First-principles data

Formula, Symmetry, Functional, Result
Fe2CuAl2, No. 166, DFT-r2SCAN, hull distance 43 meV/atom; cohesive energy (E_coh) 4.28 eV per atom; DOS(E_F) 0.37 per eV per atom; γ_band 4.30 mJ/(mol K²); D_calc 6.08 g/cm^3
Hf2FeAg, P4/mmm, DFT-r2SCAN, hull distance 100 meV/atom; cohesive energy (E_coh) 5.13 eV per atom; DOS(E_F) 0.70 per eV per atom; γ_band 6.64 mJ/(mol K²); D_calc 12.16 g/cm^3; formation energy E_f calculated with spin–orbit coupling (SOC) -0.068 eV per atom
La4IrSn, No. 15, DFT-r2SCAN, hull distance 95 meV/atom; cohesive energy (E_coh) 5.00 eV per atom; DOS(E_F) 0.84 per eV per atom; γ_band 11.82 mJ/(mol K²); D_calc 7.50 g/cm^3; formation energy E_f calculated with spin–orbit coupling (SOC) -0.643 eV per atom
Ba2SrGa, Cmcm, r²SCAN+rVV10, hull distance 29 meV/atom; cohesive energy (E_coh) 2.60 eV per atom; DOS(E_F) 0.64 per eV per atom; γ_band 6.04 mJ/(mol K²); D_calc 3.90 g/cm^3
Y2Au2Zn, P4/mbm, DFT-r2SCAN, hull distance 97 meV/atom; cohesive energy (E_coh) 4.05 eV per atom; DOS(E_F) 0.80 per eV per atom; γ_band 9.45 mJ/(mol K²); D_calc 9.38 g/cm^3; formation energy E_f calculated with spin–orbit coupling (SOC) -0.768 eV per atom
Y2ZrCu, P4/mmm, DFT-r2SCAN, hull distance 98 meV/atom; cohesive energy (E_coh) 4.48 eV per atom; DOS(E_F) 0.88 per eV per atom; γ_band 8.24 mJ/(mol K²); D_calc 5.73 g/cm^3
ScRuPdAl, No. 99, DFT-r2SCAN, hull distance 45 meV/atom; cohesive energy (E_coh) 5.36 eV per atom; DOS(E_F) 0.27 per eV per atom; γ_band 2.56 mJ/(mol K²); D_calc 7.56 g/cm^3
NaLiSn2Se4, No. 42, r²SCAN+rVV10, hull distance 58 meV/atom; cohesive energy (E_coh) 3.33 eV per atom; DOS(E_F) 0.15 per eV per atom; γ_band 2.88 mJ/(mol K²); D_calc 4.94 g/cm^3; formation energy E_f calculated with spin–orbit coupling (SOC) -0.770 eV per atom
LaAu2Zn, No. 62, DFT-r2SCAN, hull distance 19 meV/atom; cohesive energy (E_coh) 3.77 eV per atom; DOS(E_F) 0.44 per eV per atom; γ_band 4.16 mJ/(mol K²); D_calc 11.67 g/cm^3; formation energy E_f calculated with spin–orbit coupling (SOC) -0.728 eV per atom
BaMg4Ag2, No. 136, DFT-r2SCAN, hull distance 0.0 meV/atom; cohesive energy (E_coh) 2.28 eV per atom; DOS(E_F) 0.51 per eV per atom; γ_band 8.47 mJ/(mol K²); D_calc 4.29 g/cm^3
Rb3Ce2MgS6, No. 12, r²SCAN+rVV10, hull distance 13 meV/atom; cohesive energy (E_coh) 4.51 eV per atom; DOS(E_F) 0.88 per eV per atom; γ_band 24.8 mJ/(mol K²); D_calc 3.82 g/cm^3
Tb2Ni3Si5, No. 72, DFT-r2SCAN, hull distance 0.0 meV/atom; DOS(E_F) 0.24 per eV per atom; γ_band 5.6 mJ/(mol K²); D_calc 7.07 g/cm^3